Simulation summary

compound & space group & system & theory & remark & result \\
\hline
Co3O2F4 & P21/c & - & HSE06 hybrid DFT & - & theoretical E_g 2.51 eV \\
CdMgS2 & R3m & - & DD-r²SCANH & - & theoretical minimum vertical band gap 3.585 eV \\
Tl2Pu2TiS6 & C2/m & - & r²SCAN+rVV10 & - & hole effective mass along the a axis 0.32 m_0; hole mass along the b-axis 1.3 m_0; hole effective mass m_h* normal to the (001) plane 34 m_0 \\
HfSn2GeO8 & Cmmm & - & r2SCAN meta-GGA & - & minimum optical phonon frequency ω_min at the Γ point (imaginary modes negative) 93.75 cm⁻¹; Tr(κ_L)/3 at 300 K 18.50 W/m-K; average lattice thermal conductivity of the isotopically pure crystal at 300 K 18.88 W/m-K \\
LaY9In2 & P4/mmm & - & r2SCAN meta-GGA & - & number of 5d electrons per lanthanum atom in filled states 2.7; barycentre of the filled part of the La 5d band referenced to the Fermi energy -0.99 eV; number of 4f electrons per lanthanum atom in filled states 0.1; barycentre of the filled part of the La 4f band referenced to the Fermi energy -0.55 eV; number of 4d electrons per yttrium atom in filled states 2.0; barycentre of the filled part of the Y 4d band referenced to the Fermi energy -1.08 eV \\
HfTiRh & I4mm & - & r2SCAN meta-GGA & - & imaginary part of the dielectric constant due to interband transitions at 3 eV 14; imaginary part of the dielectric constant due to interband transitions at 5 eV 9.8 \\
ScAl2N3 & Imm2 & - & r2SCAN meta-GGA & - & minimum optical phonon frequency ω_min at the Γ point (imaginary modes negative) 218.3 cm⁻¹; one-third of the trace of the high-frequency dielectric tensor 5.106; orientationally averaged refractive index in the long-wavelength limit 2.260 \\
amorphous As47Ge13Se40 & - & - & r²SCAN with HSE06's shift & a learned potential made the glass; this method failed a lab check: Tauc gap, between like materials & theoretical Tauc optical gap 1.219 eV \\
Al2V2O7 & C2/c & - & r²SCAN+U & without LO-TO splitting & highest phonon wavenumber at q = 0 (without LO–TO splitting) 934 cm⁻¹ \\
SnO2 (100)/NbBO4 (110) heterostructure & - & - & r²SCAN+rVV10 with HSE06 band edges & - & valence band offset ΔE_v (positive if lower in NbBO4) 0.06 eV; conduction band offset ΔE_c (positive if lower in NbBO4) -1.39 eV \\
Ca6MgCu2 & Immm & - & r2SCAN meta-GGA & - & average volume of calcium atoms by Bader partitioning 20.6 Å³; average volume of magnesium atoms by Bader partitioning 62.5 Å³; average volume of copper atoms by Bader partitioning 47.2 Å³ \\
SrZnBi2 & Pnma & - & r²SCAN+rVV10 & - & strontium electric field gradient (V_zz) 0.77 ×10²¹ V/m²; EFG asymmetry (Sr) 0.50; Sr quadrupolar coupling constant C_Q (absolute value) 5.69 MHz; highest nuclear quadrupole resonance frequency of strontium 0.929 MHz; zinc electric field gradient (V_zz) -1.45 ×10²¹ V/m²; EFG asymmetry (Zn) 0.26 \\
BaLu2Si3O10 & P2_1/m & - & r2SCAN meta-GGA & - & elastic modulus c44 35.5 GPa; elastic modulus c55 60.7 GPa; elastic modulus c66 62.9 GPa; elastic modulus c15 -15.0 GPa; elastic modulus c25 9.0 GPa; elastic modulus c35 -27.0 GPa \\
LaAl4Si3 & P2_1/c & - & the learned potential PET-MAD, at its own relaxed structure and not DFT's & - & V_0 (MLIP-relaxed structure) 20.16 Å³ per atom; formation energy ΔE_f with structures relaxed and evaluated by a machine-learned interatomic potential -0.213 eV/atom; MLIP energy above competing phases (MLIP-relaxed structures) 80 meV/atom \\
Bi2InO4F & C2/m & - & r2SCAN meta-GGA & - & Frohlich constant for electrons 1.90; electron polaron binding energy E_p 102 meV; conduction-band polaron mass 0.73 m_0; Fröhlich coupling constant α for holes 3.34; E_b (hole polaron) 182 meV; polaron mass for holes 3.3 m_0 \\
Na2CrH2F8 & C2/m & - & r²SCAN+U and HSE06 & - & ν of the strongest IR band 3179 cm⁻¹; intensity of the strongest infrared line 4977 km/mol; infrared intensity sum 8779 km/mol; highest polar longitudinal optical phonon frequency 3310 cm⁻¹ \\
Sr4V3O10 & Immm & - & r²SCAN+U & - & volume per atom 12.2 Å³ per atom \\
Ag2Sc2ZrS6 & P-31m & holes & HSE06 + spin-orbit coupling & - & maximum power factor per unit relaxation time (PF/τ) at 300 K 33 ×10¹⁰ W/(m K² s); maximum power factor per unit relaxation time (PF/τ) at 600 K 65 ×10¹⁰ W/(m K² s); maximum power factor per unit relaxation time (PF/τ) at 900 K 91 ×10¹⁰ W/(m K² s) \\
calcite-type CrBO3 & - & - & r²SCAN+U & - & chromium electric field gradient (V_zz) -1.10 ×10²¹ V/m²; EFG asymmetry (Cr) 0.00; Cr quadrupolar coupling constant C_Q (absolute value) 3.98 MHz; highest nuclear quadrupole resonance frequency of chromium 1.99 MHz; boron electric field gradient (V_zz) 2.81 ×10²¹ V/m²; EFG asymmetry (B) 0.00 \\
CeVO3 & P2_1/c & - & r²SCAN+U & - & root-mean-square displacement of oxygen atoms along a at 298 K 0.078 angstrom; rms displacement of O along the b axis at 298 K 0.078 angstrom; 298 K rms displacement ⟨u_c²⟩^(1/2) of oxygen atoms 0.081 angstrom \\
NaAg3Br4 & I-42m & - & r²SCAN+rVV10 shifted to the HSE06 gap & - & E_onset (direct absorption, α = 1/μm) 3.00 eV; theoretical offset of the absorption onset above the band gap 0.03 eV; E_onset (direct absorption, α = 10/μm) 4.62 eV; direct-transition absorption coefficient α(589 nm) 0.00 per μm; ideal solar cell efficiency η (thickness L = 0.5 μm, direct absorption) 4.6 % \\
non-crystalline hafnium tantalum tellurium oxide (Te/(Hf+Ta+Te) = 0.36, Ta/(Hf+Ta+Te) = 0.27) & - & - & r²SCAN with HSE06's shift & a learned potential made the glass & theoretical Tauc optical gap 4.053 eV; optical constant n at 633 nm 2.096 \\
BiGaIr2S6 & P2_1/m & substitutional silicon on the gallium site & HSE06 hybrid DFT & - & trap level E_t − E_v (+1/0) 1.60 eV; trap depth E_c − E_t (+1/0) 0.05 eV \\
MgFePd14 & P4/mmm & - & r2SCAN meta-GGA & - & magnetization M 0.45 Bohr magnetons per atom \\